First-principles data

1. rock-salt magnesium selenide: HSE06, of the electrons alone, at long wavelengths Δn 0.000, refraction index 2.426; vs expt.: refractive index 2.48 (halite type, at 589 nm)
2. Mg3ZnS4 (P-43m): r2SCAN, of the electrons alone, at long wavelengths Δn 0.000, refraction index 2.033
3. Dy2MgGeO6 (P21/c, no. 14): HSE06, of the electrons alone, at long wavelengths Δn 0.035, refraction index 1.944
4. RbAgNb4P2S20 (P1, no. 1): HSEsol, of the electrons alone, at long wavelengths Δn 0.527, refraction index 2.262
5. zinc orthovanadate (Zn3V2O8) (Cmce, no. 64): r2SCAN0, of the electrons alone, at long wavelengths Δn 0.019, refraction index 1.999
6. CdPt3O6 (Cmmm, no. 65): HSE06, of the electrons alone, at long wavelengths Δn 0.383, refraction index 2.804
7. monoclinic hafnium oxide: r2SCAN, of the electrons alone, at long wavelengths Δn 0.083, refraction index 2.131; vs expt.: HfO2 (monoclinic, P21/c): refractive index 1.88 (film, at 630 nm, sputtered 120 min, 410 nm thick, spectrophotometry)
8. MgGa(CN2)2(OH) (Cc, no. 9): r2SCANh, of the electrons alone, at long wavelengths Δn 0.514, refraction index 1.848
9. baddeleyite titanium dioxide: r2SCANh, of the electrons alone, at long wavelengths Δn 0.117, refraction index 2.514; vs expt.: TiO2 (anatase, I41/amd): refractive index 2.55 (visible); TiO2 (rutile, P42/mnm): size of the birefringence 0.287 (at 589 nm)
10. ScAl3C3 (P63/mmc, no. 194): HSE06, of the electrons alone, at long wavelengths Δn 0.177, refraction index 3.007